At the r2SCAN+rVV10 level, C14H18ClN3O4 (P-1) shows a cell volume (80 atoms) of 723.2 Å³. At the r²SCAN level, HfNi2B2 (I4/mmm) shows a cell volume (Z = 2) of 100.9 Å³. According to SevenNet-l3i5+D3(BJ) (machine-learned potential), HfSn2S2Se4 (Cm) has a cell volume (Z = 2) of 440.1 Å³. According to r²SCAN, scandium tellurite (P21/c) has a cell volume of 849.5 Å³, a number of formula units Z of 4 and a volume per atom of 15.17 Å³. According to r2SCAN+D3(BJ), Mn2F3I (Cm) (remark: not the ground state) has a cell volume of 258.5 Å³ and a number of formula units Z of 2. According to MS2, NbZr2TiN4 (Pmm2) has a cell volume (8 atoms) of 87.90 Å³. At the r2SCAN+D3(BJ)-ATM level, ordered Ba0.5Sr0.5SbO2Cl (Amm2) shows a cell volume of 393.9 Å³, a number of atoms in the cell of 20 and a volume per atom of 19.70 Å³. According to rev-vdW-DF2, ScB5As6 (Amm2) has a cell volume (Z = 2) of 386.2 Å³ and a volume per atom of 16.09 Å³.